First-principles data

Task: estimate the WC result for IrCoAgAl (space group F-43m).
Answer: unit cell volume 220.4 Å³ and number of atoms in the cell 16

Task: estimate the revPBE result for NaYbS2 (space group R-3m).
Answer: unit cell volume (hexagonal axes) 280.8 Å³ and number of formula units Z 3

Q: What does r2SCAN give for Rb3TlF6 (space group I4/mmm)?
A: The unit cell volume (20 atoms) is 452.6 Å³.

Q: What does RPBE give for zirconium monogermanide (space group Cmcm)?
A: The unit cell volume is 176.6 Å³ and the number of atoms in the cell is 8.

Task: estimate the r2SCAN+rVV10 result for SrNi2 (space group P-3m1).
Answer: unit cell volume 194.1 Å³ and number of atoms in the cell 9

Q: What does r2SCAN+D3 give for marcasite-type osmium diphosphide?
A: The unit cell volume (6 atoms) is 87.60 Å³.

Task: estimate the PET-OMAD-S (machine-learned potential) result for InGa3N3As (space group P3m1).
Answer: unit cell volume (8 atoms) 119.0 Å³

Q: What does HSE06 give for Pb2Mn2S3Te (space group Pm) (remark: not the ground state)?
A: The unit cell volume is 232.7 Å³ and the number of formula units Z is 1.

Task: estimate the r2SCAN result for Hf3Co2Zr2Si5 (space group Pmm2).
Answer: unit cell volume (Z = 1) 222.8 Å³

Q: What does PBEsol give for Rb2ZrBrCl5 (space group I4mm)?
A: The unit cell volume (18 atoms) is 531.5 Å³.

Task: estimate the r2SCAN+rVV10 result for Mn4Se3S (space group P-43m).
Answer: unit cell volume 188.5 Å³ and number of formula units Z 1

Task: estimate the r2SCAN result for Pb(OH)I (space group Pnma).
Answer: unit cell volume 353.6 Å³ and number of atoms in the cell 16

Q: What does r2SCAN give for Hf3GeO8 (space group P-43m)?
A: The unit cell volume (Z = 1) is 127.8 Å³.

Q: What does PBE give for KMoF6 (space group P4_2/mcm)?
A: The unit cell volume (16 atoms) is 285.4 Å³.

Task: estimate the GFN1-xTB (tight binding) result for LiCdC12 (space group P6/mmm).
Answer: unit cell volume 166.0 Å³ and number of atoms in the cell 14

Task: estimate the r2SCAN result for RhIr7 (space group Fm-3m).
Answer: unit cell volume 452.8 Å³ and number of atoms in the cell 32

Task: estimate the r2SCAN+D4 result for Ga5PAsSb3 (space group R3m).
Answer: unit cell volume (hexagonal axes) 766.3 Å³ and number of formula units Z 3

Q: What does HSE06+D3 give for AsP5 (space group Cm)?
A: The unit cell volume (12 atoms) is 245.8 Å³.

Task: estimate the PET-OMAD-S (machine-learned potential) result for Cs2CaCd2Se4 (space group C2/m).
Answer: unit cell volume (18 atoms) 555.5 Å³

Task: estimate the rev-vdW-DF2 result for TeO2 (space group Ima2).
Answer: unit cell volume (24 atoms) 389.1 Å³

Task: estimate the r2SCAN result for cesium hexafluoroniobate(V) (space group R-3).
Answer: unit cell volume (hexagonal axes) 434.6 Å³, number of atoms in the cell 24 and volume per atom 18.11 Å³

Q: What does r2SCAN give for BaGd2P2 (space group I4/mmm)?
A: The unit cell volume is 308.0 Å³ and the number of formula units Z is 2.

Q: What does LDA give for gallium(III) phosphide (space group P4_2/mnm)?
A: The unit cell volume is 165.4 Å³ and the number of atoms in the cell is 8.

Q: What does PBEsol give for MgPbSnSe3 (space group P3m1)?
A: The unit cell volume is 150.9 Å³ and the number of formula units Z is 1.